Simulation summary

[r2SCAN+rVV10] KH2ICl8 (space group P-1): conduction-band effective mass = 0.80 mₑ
[PBEsol] Li6Br2I3Cl (space group P1): conduction-band effective mass = 0.38 mₑ
[r2SCAN+rVV10] C12H18Cl2N2PdS (space group P-1): conduction-band effective mass = 11.00 mₑ
[r2SCAN+rVV10] Rb6BaCl8 (rubidium barium chloride) (space group Fm-3m): conduction-band effective mass = 0.46 mₑ
[r2SCAN] SrRu2O6 (strontium ruthenium oxide) (space group P-31m): conduction-band effective mass = 5.70 mₑ
[r2SCAN] Mg3Zn3S4Se2 (space group P3m1): conduction-band effective mass = 0.21 mₑ
[r2SCAN] ullmannite-type IrBiSe, +1.6% uniaxial strain along [111], other dimensions held: conduction-band effective mass = 0.37 mₑ
[r2SCAN] CsUBS4 (space group P2_1/m): conduction-band effective mass = 5.00 mₑ
[PBEsol] Ag3TlZrS4 (space group P-43m), +1% biaxial strain in the (001) plane: conduction-band effective mass = 0.60 mₑ
[r2SCAN] Cu2GaAlS4 (copper gallium aluminum sulfide) (space group I-4), +3% uniaxial strain along [110], other dimensions held: conduction-band effective mass = 0.22 mₑ
[r2SCAN+rVV10] C10H10N2O8 (space group P-1): conduction-band effective mass = 5.90 mₑ
[PBEsol] YSc3Pt4Sb4 (yttrium scandium platinum antimonide) (space group P-43m): conduction-band effective mass = 1.14 mₑ
[r2SCAN+rVV10] Ba2MnS3 (space group Pnma): conduction-band effective mass = 0.63 mₑ
[vdW-DF3-opt1] Na2CdGeSeS3 (space group Cm): conduction-band effective mass = 0.47 mₑ
[r2SCAN] LaScF6 (lanthanum scandium fluoride) (space group Fm-3m): conduction-band effective mass = 45.00 mₑ
[r2SCAN] CuScTeO6 (space group P4_2nm): conduction-band effective mass = 11.00 mₑ
[GFN1-xTB (tight binding)] Mo3SSe5 (space group Cm), +1.5% biaxial strain in the (001) plane (remark: doubtful): conduction-band effective mass = 0.83 mₑ
[PBEsol] Ca2ZrSiO6 (space group P4/mmm), 1 + 1 superlattice (remark: doubtful): conduction-band effective mass = 0.50 mₑ
[r2SCAN+rVV10] RbPaSe2S (space group P4/mmm): conduction-band effective mass = 4.60 mₑ
[r2SCAN+U] PbMoF5 (lead molybdenum fluoride) (space group C2/c): conduction-band effective mass = 0.97 mₑ
[r2SCAN+rVV10] C18H18O (space group P21): conduction-band effective mass = 7.30 mₑ
[r2SCAN] RbKCdF4 (space group I4mm): conduction-band effective mass = 0.54 mₑ
[r2SCAN+rVV10] RbTlNpSe3 (space group P21/m): conduction-band effective mass = 16.00 mₑ
[rev-vdW-DF2] C3ClN (space group P2_1/m), at 3 GPa: conduction-band effective mass = 0.90 mₑ